First-principles data

Q: What does r²SCAN+rVV10 give for a-HfAlMgOx (Hf:Al:Mg = 70:15:15) (remark: a learned potential made the glass)?
A: The density is 8.082 g/cm³, the Young's modulus is 155 GPa, the mean coordination of the cations is 5.98, the mean bond length is 2.065 Å and the formation energy is -3.57 eV/atom.

Q: What does r2SCAN meta-GGA give for Cu2MnSiSe4 (Pmn21)?
A: The bulk over shear modulus is 2.68, the longitudinal sound speed is 4.46 km/s, the transverse sound speed is 2.22 km/s, the mean sound speed is 2.50 km/s, the Debye temperature is 266 K and the minimum lattice thermal conductivity is 0.64 W/(m K).

Task: estimate the r²SCAN with spin–orbit coupling result for electron transport in half-Heusler ScPtSb (remark: The undoped crystal's own electrons and holes change the coefficient by 10 μV/K or more up to 10¹⁸ per cm³ at 600 K and up to 10¹⁹ at 900 K, and the second set's often at heavier doping and lower temperature too. Those values, of which some even have their sign reversed, hang on the gap, and on giving electrons and holes the same relaxation time. HSE06 gives these bands a gap of 0.79 eV).
Answer: Seebeck coefficient at 300 K (doping 1e+18 per cm³) -639 μV/K, Seebeck coefficient at 300 K (doping 1e+19 per cm³) -441 μV/K, Seebeck coefficient at 300 K (doping 1e+20 per cm³) -246 μV/K and Seebeck coefficient at 300 K (doping 1e+21 per cm³) -83 μV/K

Task: estimate the r²SCAN+rVV10 result for a-SiCaMgOx (Si:Ca:Mg = 50:39:11) (remark: a learned potential made the glass).
Answer: density 2.783 g/cm³, Young's modulus 77.417 GPa, mean coordination of the cations 4.971, mean bond length 2.050 Å and formation energy -3.175 eV/atom

Task: estimate the r²SCAN shifted to the HSE06 gap result for monoclinic Na₂Al₂O(BO₃)₂ (Cc, #9).
Answer: onset of direct absorption at 1 per μm 7.09 eV, calculated onset above band gap 0.74 eV, onset of direct absorption at 10 per μm 7.95 eV, direct absorption at 589 nm 0.00 per μm and efficiency of an ideal solar cell 0.5 μm thick by direct absorption 0.0 %

Q: What does r²SCAN+rVV10 give for GaAs(100) on Cu₂ZnSnSe₄(001), fit 2?
A: The work of separation is 1.48 J/m², the shortest distance across is 2.33 Å and the interface dipole is 0.284 eV.

Q: What does HSE06 hybrid DFT give for aluminum on the indium site adjacent to zinc on the indium site (Al_In–Zn_In) in bixbyite indium oxide (remark: the host may rearrange around Al_In–Zn_In(+1))?
A: The net spin moment (charge +1) is 2 μB.

Task: estimate the r2SCAN meta-GGA result for monoclinic Ca₂As₃ (P2/c, #13).
Answer: mean electron mass 0.36 electron masses